Q: What does r2SCAN, harmonic give for Ag2BeSiO4 [P1] (element: Ag)?
A: The edge wavenumber ratio ν_high/ν_low for the first gap in the r2SCAN lattice vibration spectrum (1 in the absence of a gap) is 1.19, the zero-point energy EZP from r2SCAN phonons is 76.7 meV atom⁻¹, the r²SCAN-calculated S_vib at 298 K is 172.0 J/(mol K), the Ag phonon band center from r2SCAN is 85 cm-1, the r²SCAN average force constant of silver is 58 N/m and the single-axis r.m.s. atomic displacement √⟨u²⟩ of Ag at T = 0 K (r2SCAN meta-GGA) is 0.0458 Å.

Task: estimate the r2SCAN, harmonic result for ScGe [Cmcm, orthorhombic].
Answer: edge wavenumber ratio ν_high/ν_low for the first gap in the r2SCAN lattice vibration spectrum (1 in the absence of a gap) 1, zero-point energy EZP from r2SCAN phonons 34.7 meV atom⁻¹ and r²SCAN-calculated S_vib at 298 K 59.8 J/(mol K)

Task: estimate the r2SCAN+rVV10, harmonic result for Ti2Ta2Ga5Sb3 [P2, monoclinic] (element: Sb).
Answer: edge wavenumber ratio ν_high/ν_low for the first gap in the r2SCAN lattice vibration spectrum (1 in the absence of a gap) 1.05, zero-point energy EZP from r2SCAN phonons 29.5 meV atom⁻¹, r²SCAN-calculated S_vib at 298 K 409 J/(mol K), Sb phonon band center from r2SCAN 147 cm-1, r²SCAN average force constant of antimony 175 N/m and single-axis r.m.s. atomic displacement √⟨u²⟩ of Sb at T = 0 K (r2SCAN meta-GGA) 0.0332 Å

Q: What does r2SCAN+rVV10, harmonic give for HgGa4Sb4Te [R3m, rhombohedral]?
A: The edge wavenumber ratio ν_high/ν_low for the first gap in the r2SCAN lattice vibration spectrum (1 in the absence of a gap) is 1.11, the zero-point energy EZP from r2SCAN phonons is 24.9 meV atom⁻¹ and the r²SCAN-calculated S_vib at 298 K is 415 J/(mol K).

Q: What does harmonic phonons (r2SCAN, with PBEsol+U's Born charges) give for BaPd7ClF15 [R3]?
A: The edge wavenumber ratio ν_high/ν_low for the first gap in the r2SCAN lattice vibration spectrum (1 in the absence of a gap) is 1.06, the zero-point energy EZP from r2SCAN phonons is 41.5 meV atom⁻¹, the r²SCAN-calculated S_vib at 298 K is 679 J/(mol K) and the Cv (r2SCAN, harmonic, T = 298 K) is 535 J/(mol K).

Task: estimate the r2SCAN+rVV10, harmonic result for HgMo2Te4 [R-3m, rhombohedral].
Answer: edge wavenumber ratio ν_high/ν_low for the first gap in the r2SCAN lattice vibration spectrum (1 in the absence of a gap) 1.3, zero-point energy EZP from r2SCAN phonons 26.1 meV atom⁻¹ and r²SCAN-calculated S_vib at 298 K 287.0 J/(mol K)

Q: What does r2SCAN, harmonic give for RbCaAu2As2 [P-3m1]?
A: The edge wavenumber ratio ν_high/ν_low for the first gap in the r2SCAN lattice vibration spectrum (1 in the absence of a gap) is 1.2, the zero-point energy EZP from r2SCAN phonons is 19.8 meV atom⁻¹ and the r²SCAN-calculated S_vib at 298 K is 275.4 J/(mol K).

Task: estimate the r2SCAN, harmonic result for CsSc4Se6 [P2/m, monoclinic].
Answer: edge wavenumber ratio ν_high/ν_low for the first gap in the r2SCAN lattice vibration spectrum (1 in the absence of a gap) 1.09, zero-point energy EZP from r2SCAN phonons 27.8 meV atom⁻¹ and r²SCAN-calculated S_vib at 298 K 405 J/(mol K)

Q: What does r2SCAN, harmonic give for Cs2Te2 [Pbam]?
A: The edge wavenumber ratio ν_high/ν_low for the first gap in the r2SCAN lattice vibration spectrum (1 in the absence of a gap) is 1.82, the zero-point energy EZP from r2SCAN phonons is 11.9 meV atom⁻¹ and the r²SCAN-calculated S_vib at 298 K is 230.4 J/(mol K).

Q: What does r2SCAN, harmonic give for Ba2Sr2CaTi5O15 [Pm, monoclinic]?
A: The edge wavenumber ratio ν_high/ν_low for the first gap in the r2SCAN lattice vibration spectrum (1 in the absence of a gap) is 1.18, the zero-point energy EZP from r2SCAN phonons is 59.8 meV atom⁻¹ and the r²SCAN-calculated S_vib at 298 K is 540 J/(mol K).

Task: estimate the r2SCAN+rVV10, harmonic result for HfTi2B6 [P6/mmm] (element: Hf).
Answer: edge wavenumber ratio ν_high/ν_low for the first gap in the r2SCAN lattice vibration spectrum (1 in the absence of a gap) 1.24, zero-point energy EZP from r2SCAN phonons 98.9 meV atom⁻¹, r²SCAN-calculated S_vib at 298 K 96.3 J/(mol K), Hf phonon band center from r2SCAN 178 cm-1, r²SCAN average force constant of hafnium 365 N/m and single-axis r.m.s. atomic displacement √⟨u²⟩ of Hf at T = 0 K (r2SCAN meta-GGA) 0.0238 Å

Q: What does r2SCAN, harmonic give for PtSi [P212121]?
A: The edge wavenumber ratio ν_high/ν_low for the first gap in the r2SCAN lattice vibration spectrum (1 in the absence of a gap) is 1.45, the zero-point energy EZP from r2SCAN phonons is 38.8 meV atom⁻¹ and the r²SCAN-calculated S_vib at 298 K is 61.6 J/(mol K).